First-principles data

According to HSE06, BaCd2N2 (P-3m1) has a volume of the conventional unit cell (Z = 1) of 88.82 Å³.

At the r²SCAN level, hafnium lead carbide (P63/mmc) shows a volume of the unit cell of 143.6 Å³, a number of atoms in the cell of 8 and a volume per atom of 17.95 Å³.

At the GGA-PBEsol level, orthorhombic YF3 (Pnma) shows a unit cell volume (16 atoms) of 189.3 Å³.

At the TPSSh level, potassium hexafluorouranate(IV) (P-62m) shows a unit cell volume (Z = 1) of 141.7 Å³ and a volume per atom of 15.75 Å³.

At the MACE-MPA-0 (machine-learned potential) level, Co8InGeAl6 (Fmmm) shows a volume of the conventional unit cell of 772.6 Å³, a number of atoms in the cell of 64 and a volume per atom of 12.07 Å³.

According to MACE-MPA-0 (machine-learned potential), BaSnS3 (Imma) has a volume of the unit cell of 518.0 Å³ and a number of atoms in the cell of 20.

At the r²SCAN level, ZnNb35O36 (Pmmm) shows a unit cell volume (Z = 1) of 898.6 Å³.

According to r²SCAN, TiVFe2Ru4 (P4/mmm) has a unit cell volume of 108.3 Å³ and a number of atoms in the cell of 8.

At the PET-OMat-S+D3(BJ) (machine-learned potential) level, InGaAlSb3 (Cm) shows a unit cell volume (Z = 4) of 741.9 Å³ and a volume per atom of 30.91 Å³.

According to PET-OMAD-S (machine-learned potential), Mg2Pb2SbPAs2 (P1) has a unit cell volume of 474.7 Å³, a number of formula units Z of 2 and a volume per atom of 29.67 Å³.

According to r2SCAN+rVV10, Tl2AgCaCl5 (Cmc21) has a volume of the unit cell (Z = 4) of 972.4 Å³.

At the PBE+D3 level, BaTl2 (P6/mmm) shows a cell volume V (Z = 1) of 105.5 Å³ and a volume per atom of 35.16 Å³.